Calculated properties

La2Pd9In [Cmmm] was studied in r2SCAN, where its plasma frequency equals 3.56 eV, its rms Fermi velocity equals 4.55 ×10⁵ m/s, its resistivity times mean free path equals 19.0 ×10⁻¹⁶ Ω m², its lowest plasma frequency equals 3.13 eV, its highest plasma frequency equals 3.96 eV and its resistivity times mean free path along best axis equals 15.5 ×10⁻¹⁶ Ω m².
PaN [Fm-3m] was studied in r2SCAN, where its states at the Fermi level equals 0.55 per eV per atom.
Within r2SCAN, IrO6Sr2Y [Fm-3m] is found to have a mean spins with what they induce (Ir) of 1.98 μB.
Ag3Pd4Zn [I4/mmm] was studied in r2SCAN, where its volume equals 15.6 Å³/atom.
Within r2SCAN, Sr2MgCu3Sn4 [P-4m2] is found to have a bulk modulus of 59 GPa.
Fe5Ni2 [I4/mmm] was studied in r2SCAN, where its magnetisation equals 2.19 T and its spin polarisation at Fermi level equals -67 %.
Within r2SCAN, orthorhombic LaO3Ti [Pnma] is found to have a bulk modulus of 170 GPa.
Within r2SCAN+rVV10, Y3BiSb2 [P-3m1] is found to have an elastic constant (C11) of 114 GPa, an elastic constant (C12) of 32.1 GPa, an elastic constant (C13) of 46.1 GPa, an elastic constant (C33) of 100 GPa, an elastic constant (C44) of 54.7 GPa and an elastic constant (C14) of 19.7 GPa.
Within r2SCAN, ordered Sn0.5Ge0.25Si0.25 [I-42d] is found to have an electron density of states mass of 0.027 m_e, an effective density of conduction states at 300 K of 1.1e+17 per cm³, a distance to the next conduction band of 0.42 eV, a hole mass of 0.24 m_e, a hole density of states mass of 0.72 m_e and an effective density of valence states at 300 K of 1.5e+19 per cm³.
Within r2SCAN, Ti4SnON2 [P-6m2] is found to have a states at Fermi level with spin-orbit coupling of 0.53 per eV per atom.
Within r2SCAN+rVV10, GaSe2 [P-1] (600 K) is found to have a median free path (heat carriers) of 9.7 nm, a median speed (heat carriers) of 1.7 km/s and a median lifetime (heat carriers) of 5.1 ps.
Within TM, As2GaIn2Sb [P3m1] (-0.8% strain applied along the [0001] axis) is found to have a volume of 28.2 Å³/atom.
InO6Sr2W [P2_1/c] was studied in r2SCAN+U and HSE06, where its strongest infrared line equals 597 cm-1, its strongest infrared line's intensity equals 1353 km/mol, its total infrared intensity equals 9772 km/mol and its highest polar longitudinal frequency equals 746 cm-1.
GeRh3 [I4/mcm] was studied in r2SCAN, where its nearest neighbours (Rh–Ge) equals 2.47 Å.
Within r2SCAN, Ni5Sc4Zr [P4/mmm] is found to have a colour CIELAB (L*) of 68, a colour CIELAB (a*) of 1, a colour CIELAB (b*) of 0.00 and a colour CIELAB (C*) of 1.
AsBa4BiO8 [Cmmm] (+1.5% strain applied along the [100] axis) was studied in PBEsol, where its volume equals 16.5 Å³/atom.